Simulation summary

* vimsite (CaB2O6H4): r²SCAN r2SCAN gap without the coupling 6.37 eV
* C13H10Cl2O3 [P-1, #2]: r²SCAN r2SCAN gap without the coupling 3.07 eV
* AlCuLa2Se5 [Cmc21, #36]: r²SCAN r2SCAN gap without the coupling 1.17 eV
* Cs4H2BrCl [P2/m, #10]: r²SCAN r2SCAN gap without the coupling 3.45 eV
* InCa3P3 [Pnma, #62]: r²SCAN r2SCAN gap without the coupling 1.31 eV
* Sr2LaNbO6 [C2/m]: r²SCAN r2SCAN gap without the coupling 3.66 eV
* NbAgTeO6 [P-31c, #163]: r²SCAN r2SCAN gap without the coupling 0.88 eV
* CuLaCaTeSe2 [Cmcm, #63]: r²SCAN r2SCAN gap without the coupling 1.19 eV
* Ba2VO7P [Cm, #8]: r²SCAN r2SCAN gap without the coupling 3.66 eV
* Zr4YLa3O14 [R-3m, #166]: r²SCAN r2SCAN gap without the coupling 4.26 eV
* Cs2Te4O9 [I-42d, #122]: r²SCAN r2SCAN gap without the coupling 3.06 eV
* melilite-type V2ZnNa2O7: r²SCAN r2SCAN gap without the coupling 3.58 eV
* Cs6HgCl8 [R-3]: r²SCAN r2SCAN gap without the coupling 3.57 eV
* K2Mo2O5(C2O4)2·2H2O [P21/c]: r²SCAN r2SCAN gap without the coupling 2.98 eV
* C10H10FNO3S [P-1, #2]: r²SCAN r2SCAN gap without the coupling 1.68 eV
* elpasolite LaNaCs2Cl6 [Fm-3m, #225]: r²SCAN r2SCAN gap without the coupling 5.39 eV